First-principles data

According to r²SCAN+rVV10 with HSE06 band edges, aluminum-site chromium in Sr3Al2As4 (space group C2/c) (remark: further charges may be stable) has a zero-phonon transition energy for electron capture by the q = 0 defect of 1.08 eV, a lattice relaxation energy for electron capture by the 0 charge state of 0.27 eV, a ⟨ħω⟩ (e⁻ capture, initial q = 0) of 24 meV, a lower bound on the Huang–Rhys factor S for electron capture in charge state 0 of 11.4, a classical energy barrier to non-radiative electron capture by the defect in charge state 0 of 0.59 eV and a photoluminescence peak energy for radiative recombination of a conduction-band electron with the defect in charge state 0 of 0.81 eV. At the r²SCAN+rVV10 with HSE06 band edges level, a phosphorus-site vacancy in Ca8AsP3I4 (space group R-3m) (remark: further charges may be stable) shows a zero-phonon transition energy for electron capture by the q = +2 defect of 1.32 eV, a lattice relaxation energy for electron capture by the +2 charge state of 0.42 eV, a ⟨ħω⟩ (e⁻ capture, initial q = +2) of 23 meV, a lower bound on the Huang–Rhys factor S for electron capture in charge state +2 of 17.8, a classical energy barrier to non-radiative electron capture by the defect in charge state +2 of 0.49 eV and a photoluminescence peak energy for radiative recombination of a conduction-band electron with the defect in charge state +2 of 0.90 eV. According to r²SCAN with HSE06 band edges, interstitial F in SrZnF4 (space group I41/a) (remark: further charges may be stable) has a zero-phonon transition energy for electron capture by the q = 0 defect of 4.76 eV, a lattice relaxation energy for electron capture by the 0 charge state of 1.84 eV, a ⟨ħω⟩ (e⁻ capture, initial q = 0) of 60 meV, a lower bound on the Huang–Rhys factor S for electron capture in charge state 0 of 30.8, a classical energy barrier to non-radiative electron capture by the defect in charge state 0 of 1.16 eV and a photoluminescence peak energy for radiative recombination of a conduction-band electron with the defect in charge state 0 of 2.92 eV. At the r²SCAN with HSE06 band edges level, bismuth-site tin in Bi7Nb3O18 (space group P1) (1a (0.91, 0.71, 0.41)) shows a zero-phonon transition energy for electron capture by the q = 0 defect of 1.87 eV, a lattice relaxation energy for electron capture by the 0 charge state of 1.04 eV, a ⟨ħω⟩ (e⁻ capture, initial q = 0) of 52 meV, a classical energy barrier to non-radiative electron capture by the defect in charge state 0 of 0.17 eV, a photoluminescence peak energy for radiative recombination of a conduction-band electron with the defect in charge state 0 of 0.83 eV and an emission FWHM at 300 K for electron capture in charge state 0 of 0.63 eV.